Simulation summary

r2SCAN+U run on Co2FeSnO6 [R3], at 300 K finished: phonon thermal conductivity in the a direction inside one 100 nm grain = 7.0 W/m·K, b-axis lattice thermal conductivity of a single 100 nm grain = 7.0 W/m·K, intragrain lattice thermal conductivity along c for a grain size of 100 nm = 7.9 W/m·K
r2SCAN meta-GGA run on Al2Ga2GeO8 [C2/m], at 300 K finished: κL = 22 W/m·K, lattice thermal conductivity κl in the absence of isotopic disorder = 23 W/m·K, lattice thermal conductivity κL for 100 nm grains = 12 W/m·K, lattice contribution to the thermal diffusivity = 8.1 mm²/s, constant-volume volumetric heat capacity ρc_v = 2.76 MJ/(m³ K), heat-capacity-weighted anharmonic linewidth-to-frequency ratio in percent = 0.96
r2SCAN meta-GGA run on InPtSc [P-62m] finished: average QTAIM atomic volume of Sc = 11.3 Å³, average QTAIM atomic volume of Pt = 26.8 Å³, average QTAIM atomic volume of In = 20.1 Å³
HSE06 with spin–orbit coupling run on GeMgP2 [P-4m2] finished: intrinsic σ/τ at 600 K = 0.00072 ×10¹⁸ per Ω m s, intrinsic σ/τ at 900 K = 0.037 ×10¹⁸ per Ω m s
r2SCAN meta-GGA run on Zr2Rh2Ga3 [C2/m] finished: maximum ρλ over the transport axes = 31.1 ×10⁻¹⁶ Ω m²
r2SCAN+U run on Ca2Fe3LaO8 [Pmc2_1] finished: bulk/shear modulus ratio = 2.22, longitudinal wave velocity = 6.95 km/s, shear wave velocity = 3.69 km/s, average acoustic velocity = 4.12 km/s, characteristic Debye temperature Θ = 531 K, lower limit of lattice thermal conductivity = 1.5 W/m·K
r2SCAN+rVV10 run on C22H32N2O5 [P1] finished: stiffness matrix element C24 = 1.2 GPa, stiffness matrix element C25 = 0.1 GPa, stiffness matrix element C26 = -2.2 GPa, stiffness matrix element C34 = 1.5 GPa, stiffness matrix element C35 = -0.9 GPa, stiffness matrix element C36 = -0.1 GPa
HSE06 hybrid DFT run on Zn2ScIn3O8 [R-3m] finished: calculated VBM–CBM gap = 3.46 eV
r2SCAN meta-GGA run on Ag5GaSr6 [Immm] finished: DOS at the Fermi level = 0.74 per eV per atom
r2SCAN+U+rVV10 run on Cl6RbVZn [C2] finished: distance to the convex hull = 34 meV/atom, density ρ = 2.78 g/cc
PBEsol+DMFT run on ClCrS [Pmmn], neutral Cu_i defect, 24-atom cell finished: largest long-lived d-shell local moment in the paramagnetic state = 3.251 μ_B, largest equal-time local magnetic moment of any d shell = 3.437 μ_B
r2SCAN meta-GGA run on AgAs2Ce [P4/nmm] finished: principal EFG component Vzz at the Ag site = -0.56 ×10²¹ V/m², Ag quadrupolar asymmetry parameter ηQ = 0.18
DFT (PBEsol) run on K4O6SSe [P3m1], -2% biaxial strain in the (0001) plane finished: softest optical mode frequency at q = 0 (negative if unstable) = -72.42 cm^-1, direction-averaged optical dielectric constant = 2.620, zero-frequency electronic refractive index (directional average) = 1.619, optical birefringence (extraordinary minus ordinary) = -0.044
r2SCAN meta-GGA run on CoIrRuV [Pmmm], 99Ru Mössbauer parameters finished: Ru Mössbauer shift δ (w.r.t. Ru metal) = 0.03 mm/s, quadrupole coupling eQV_zz at the Ru site = 0.32 mm/s, principal EFG component Vzz at the Ru site = 4.13 ×10²¹ V/m², Ru quadrupolar asymmetry parameter ηQ = 0.50
r2SCAN meta-GGA run on KMg3Pd(AsO4)3 [C2/c] finished: distance to the convex hull = 0.0 meV/atom, atomization energy per atom = 4.59 eV/atom, density ρ = 4.32 g/cc
r2SCAN shifted to the HSE06 gap run on BaCeF8K2 [I-4m2] finished: refractive index at 589 nm (E ⊥ c) = 1.54, refractive index for 589 nm light polarised parallel to the c-axis = 1.55
r2SCAN meta-GGA run on Al11FeLa [C2/m] finished: ħω_p = 3.80 eV, root mean square (RMS) electron velocity on the Fermi surface = 4.94 ×10⁵ m/s, bulk resistivity × electron mean free path = 18.6 ×10⁻¹⁶ Ω m², plasma frequency along the direction where it is lowest = 2.93 eV, highest plasma frequency ωp in any direction = 4.37 eV, product of bulk resistivity and mean free path (ρ0λ) along the optimal axis = 14.7 ×10⁻¹⁶ Ω m²
r2SCAN with HSE06 band edges run on SiO2 on a GaN(000-1) substrate (remark: a learned potential made the glass; doubtful; this method missed its lab check) finished: CBM of SiO2 above the VBM of GaN = 4.95 eV
r2SCAN shifted to the HSE06 gap run on As3Mg2PSi2 [C2] finished: n (E ∥ b, λ = 589 nm) = 3.20, refractive index for 589 nm light polarised parallel to the c-axis = 3.20, RI (589 nm, ⊥ bc plane) = 3.28
r2SCAN+rVV10 shifted to the HSE06 gap run on (NH4)2Zn2P6O18·8H2O [P-1] finished: static refractive index n(0) = 1.53, optical permittivity ε_opt = 2.34, n(589 nm) = 1.54, optical birefringence (λ → ∞) = 0.037, birefringence at a wavelength of 589 nm = 0.038, Vd = 85
r2SCAN meta-GGA run on Rh2(SeO3)3 [P63/m] finished: square root of the c-axis mean-square displacement (MSD) of Rh at 298 K = 0.066 angstrom, u_rms of Rh perpendicular to c at 298 K = 0.089 angstrom, square root of the c-axis mean-square displacement (MSD) of Se at 298 K = 0.077 angstrom, u_rms of Se perpendicular to c at 298 K = 0.091 angstrom, square root of the c-axis mean-square displacement (MSD) of O at 298 K = 0.096 angstrom, u_rms of O perpendicular to c at 298 K = 0.112 angstrom
r2SCAN meta-GGA run on Ag4Au3Si [P4/mmm], at 9 GPa finished: lattice constant a = 2.806 angstrom, c = 16.36 angstrom, density ρ = 13.54 g/cc, average nearest-neighbor distance ⟨dNN⟩ = 2.788 angstrom, mean radius of the first coordination shell around the silver site = 2.875 angstrom
r2SCAN+rVV10 with HSE06 band edges run on AgCdCuSiTe4 [I-4], In_Cd defect finished: no. of unpaired electrons for defect charge +1 = 0.00, no. of unpaired electrons for defect charge 0 = 1, no. of unpaired electrons for defect charge -1 = 0.00
r2SCAN+U run on MgNiO7P2 [P-1] finished: stiffness matrix element C44 = 52.3 GPa, stiffness matrix element C55 = 49.8 GPa, stiffness matrix element C66 = 60.7 GPa, stiffness matrix element C14 = -0.6 GPa, stiffness matrix element C15 = 26.1 GPa, stiffness matrix element C16 = 7.4 GPa